DFT results

compound, space group, theory, ρλ figure of merit along the worst transport axis [×10⁻¹⁶ Ω m²]
CaGdNi2Zn, Imm2, r²SCAN, 52.7